Calculated properties

r2SCAN+U gives monoclinic Na4CuTeO6 (space group C2/c) a Curie-Weiss temperature θCW of -0.28 K.

r2SCAN predicts that tetragonal CaB4 (100) (space group P4/mbm) (Ca-terminated, with B beneath) has an electron work function of 3.6 eV.

r2SCAN+U gives tetragonal Sr4ScV3O12 (space group I4/mmm) an avg. Bader vol. (Sr) of 15.5 Å^3, an avg. Bader vol. (Sc) of 7.7 Å^3, an avg. Bader vol. (V) of 6.5 Å^3 and an avg. Bader vol. (O) of 12.3 Å^3.

r2SCAN predicts that Sr2Pd3InGa4 (space group P-4m2) has a worst-axis ρ0λ of 30.4 ×10⁻¹⁶ Ω m².

r2SCAN predicts that orthorhombic Sc4Mg3Ag3 (space group Pmm2) (remark: the magnetic order is undecided) has a max. atomic moment of 0.44 Bohr magnetons, a magnetisation μ0M of 0.00 T, an absolute spin polarisation at the Fermi level of 0.00 % and a lowest energy among non-FM spin configurations, referenced to FM of -2 meV per magnetic atom.

r2SCAN and r2SCAN+rVV10 gives monoclinic Bi3InSn2Se8 (space group C2/m) a maximum polar LO phonon wavenumber of 198 cm^-1.

HSE06 predicts that rhombohedral FeTi3V2(PO4)6 (space group R3) has a calculated band gap of 1.0 eV.

Boltzmann equation in r2SCAN predicts that huntite (CaMg3(CO3)4) (temperature: 300) has an average lattice thermal conductivity at 300 K (r2SCAN) of 3.1 W/(m·K), a lowest principal lattice thermal conductivity at 300 K from the phonon Boltzmann equation with r2SCAN force constants of 3.10 W/(m·K), a ratio of κL in the most conductive direction to that in the least conductive at 300 K (Boltzmann transport, r²SCAN) of 1.00, an average phonon linewidth-to-frequency ratio at 300 K from the Boltzmann transport equation with r2SCAN of 2.60 % and a relative coherence contribution to the lattice thermal conductivity at 300 K (BTE, r2SCAN) of 21.00 %.

r2SCAN+U predicts that triclinic GaTiF6 (space group P-1) (temperature: 300 K) has an isochoric heat capacity Cv of 2.73 MJ/(m³ K).

MACE-MPA-0 (machine-learned potential) gives Se substituting for Bi in Li2Ba2SbBi (space group P-6m2) (1 in 4) a substitution energy E_sub of -1.4 eV.

r2SCAN+rVV10 gives P4/nmm LaCuOS(001) on P4/nmm BaHBr(001) a shortest interfacial contact distance of 2.52 Å.

r2SCAN gives tetragonal LiTmTa5 (space group P4/nmm) an E_f of 0.0 eV/atom.

r2SCAN predicts that tetragonal SrIrPdGaSn (space group P4/nmm) has an E_f of -0.6 eV/atom.

r2SCAN predicts that orthorhombic ZrFeIr (010) (space group Imma) has an electron work function of 4.2 eV.

HSE06 with spin–orbit coupling predicts that electron carriers in triclinic Cu4Mo5O17 (space group P-1) (remark: The electrons are so heavy that they may hop rather than move in bands, which the calculation assumes) has a S (900 K, doping 1e+18 cm⁻³) of -780 μV K⁻¹, a S (900 K, doping 1e+19 cm⁻³) of -585 μV K⁻¹, a S (900 K, doping 1e+20 cm⁻³) of -387 μV K⁻¹ and a S (900 K, doping 1e+21 cm⁻³) of -192 μV K⁻¹.

r2SCAN gives tetragonal Ba2Pd3GaSn4 (space group P-4m2) an unscreened free-electron (Drude) plasma energy of 4.36 eV, a smallest principal value of unscreened ħω_p of 2.65 eV, a lowest plasmon excitation energy of 11.62 eV, a negative of the ratio of the real to the imaginary part of the permittivity at 633 nm of 0.81, a solar absorptance of an opaque sample of 38 % and a visible light transmittance of a 10 nm film of 40 %.

r2SCAN gives Zr4Zn2O (space group C2/m) a volumetric mass density of 6.92 g/cc, an energy relative to competing phases of 26 meV per atom, a cohesion energy of 5.10 eV/atom and a density of states at the Fermi level of 0.87 per eV per atom.

r2SCAN with spin–orbit coupling predicts that valence-band holes in trigonal CuInP2Se6 (space group P-31c) (remark: The undoped crystal's own electrons and holes change the coefficient by 10 μV/K or more up to 10¹⁹ per cm³ at 600 K and up to 10²⁰ at 900 K, and the second set's often at heavier doping and lower temperature too. Those values, of which some even have their sign reversed, hang on the gap, and on giving electrons and holes the same relaxation time. r2SCAN usually makes a gap too narrow) has a S (600 K, doping 1e+18 cm⁻³) of -270 μV K⁻¹, a S (600 K, doping 1e+19 cm⁻³) of 503 μV K⁻¹, a S (600 K, doping 1e+20 cm⁻³) of 379 μV K⁻¹ and a S (600 K, doping 1e+21 cm⁻³) of 185 μV K⁻¹.

r2SCAN with spin–orbit coupling predicts that electrons in TaGa3 (space group I4/mmm) (remark: The undoped crystal's own electrons and holes change the coefficient by 10 μV/K or more up to 10²¹ per cm³ at 300 K, up to 10²¹ at 600 K and up to 10²¹ at 900 K, and the second set's often at heavier doping and lower temperature too. Those values hang on the overlap, and on giving electrons and holes the same relaxation time. HSE06 gives these bands no gap) has a S (300 K, doping 1e+18 cm⁻³) of -16 μV K⁻¹, a S (300 K, doping 1e+19 cm⁻³) of -16 μV K⁻¹, a S (300 K, doping 1e+20 cm⁻³) of -19 μV K⁻¹ and a S (300 K, doping 1e+21 cm⁻³) of -28 μV K⁻¹.

r2SCAN gives tetragonal TaNi6Sn (space group P4/mmm) an avg. Bader vol. (Ta) of 12.3 Å^3, an avg. Bader vol. (Ni) of 11.8 Å^3 and an avg. Bader vol. (Sn) of 15.1 Å^3.

PBEsol+DMFT gives MgNi9Sb2 (space group P4/mmm) a maximum PM-phase persistent d-shell moment of 0.246 Bohr magnetons and a maximum equal-time d-shell moment of 0.985 Bohr magnetons.

r2SCAN+rVV10 predicts that monoclinic HgZn2Br6 (space group C2/c) has a closest Zn–Br contact distance of 2.39 Å and a closest Hg–Br contact distance of 2.62 Å.

r2SCAN+rVV10 gives a hexagonal VB2 (10-12)/cubic PbSe (100) stack (remark: this method failed a lab check: work of separation) a work of separation (WoS) of 2.15 J/m².

HSE06 gives rhombohedral Ba2GaWO6 (space group R-3m) a calculated Eg^dir of 1.24 eV.

r2SCAN with HSE06 band edges gives N on O's site in La4SiO8 (space group Pnma) (site 4c at 0.34 0.25 0.76, in the growth that favours it most) a charge-state 0 formation energy (EF at the VB maximum) of 1.89 eV and a charge-state -1 formation energy (EF at the VB maximum) of 3.66 eV.

rev-vdW-DF2 predicts that triclinic C6H14F2N2O10Sn2 (space group P-1) (P = 1 GPa) has a mh* (harmonic average over directions) of 2.409 m_e.

r2SCAN gives orthorhombic Na3Ca2TaO6 (space group Fddd) a calculated band gap of 4.8 eV.

BEEF-vdW predicts that monoclinic NaH3Se2O6 (space group P2_1/c) has a calculated band gap of 4.2 eV. In the lab, NaH3Se2O6 (P21/c) shows an optical gap of 4.95 eV (α, single crystal, 293 K, optical absorption edge).

r2SCAN with spin–orbit coupling gives valence-band holes in trigonal PbB2O3F2 (space group P31m) a (S²σ/τ)_max at T = 300 K of 31 ×10¹⁰ W/(m K² s), a (S²σ/τ)_max at T = 600 K of 48 ×10¹⁰ W/(m K² s) and a (S²σ/τ)_max at T = 900 K of 54 ×10¹⁰ W/(m K² s).

r2SCAN gives trigonal CsAc(SeO4)2 (space group P-3) an electron effective mass of 0.60 m_e.

r2SCAN with HSE06 band edges gives Sn vacancy in Cu4SnP10 (space group R3m) (remark: further charges may be stable) a (0/-) defect level above the top of the valence band of 0.02 eV, a (0/-) defect level below the bottom of the conduction band of 1.02 eV, a (-/2-) defect level above the top of the valence band of 0.09 eV and a (-/2-) defect level below the bottom of the conduction band of 0.95 eV.

r2SCAN+rVV10 gives a cubic YPt3 (110)/tetragonal InGaP2 (100) [zincblende (110)] stack a shortest interfacial contact distance of 2.22 Å and an interface dipole potential of 0.72 eV.